Calculated properties

LaScPt2Ge2 [P-3m1]
functional: r²SCAN
conventional cell volume (6 atoms): 119.8 Å³
volume per atom: 19.97 Å³